Simulation summary

We ran r2SCAN+U+rVV10 shifted to the HSE06 gap on NaMnICl2 (space group P2_1/m) and found that its refractive index at 589 nm (along b) is 1.72, its refractive index at 589 nm (at 20° from c) is 1.74 and its refractive index at 589 nm (at 36° from a) is 1.81.

When LaPI (space group C2/m) is calculated with r2SCAN+rVV10 shifted to the HSE06 gap, the refractive index at 589 nm (at 40° from c) is 2.77, the refractive index at 589 nm (along b) is 2.80 and the refractive index at 589 nm (at 23° from a) is 3.02.

We ran r2SCAN shifted to the HSE06 gap on RbIn3Cr2O8(OH)6 (space group R-3m) and found that its refractive index at 589 nm (across c) is 1.90 and its refractive index at 589 nm (along c) is 1.94.

We ran r2SCAN+rVV10 shifted to the HSE06 gap on BaTeCl6 (space group C2/m) and found that its refractive index at 589 nm (at 34° from c) is 2.36, its refractive index at 589 nm (along b) is 2.39 and its refractive index at 589 nm (at 48° from a) is 2.55.

We ran r2SCAN shifted to the HSE06 gap on LiBeSb (space group P6_3mc) and found that its refractive index at 589 nm (across c) is 3.84 and its refractive index at 589 nm (along c) is 4.07.

When CsUTaO6 (space group Imma) is calculated with r2SCAN shifted to the HSE06 gap + spin-orbit coupling, the refractive index at 589 nm (along a) is 2.08, the refractive index at 589 nm (along b) is 2.06 and the refractive index at 589 nm (along c) is 2.05.

When CuPN2 (space group I-42d) is calculated with r2SCAN shifted to the HSE06 gap, the refractive index at 589 nm (across c) is 2.39 and the refractive index at 589 nm (along c) is 2.37.

We ran r2SCAN+U shifted to the HSE06 gap on Ac3Be2CrO8 (space group P-3m1) and found that its refractive index at 589 nm (across c) is 2.02 and its refractive index at 589 nm (along c) is 2.06.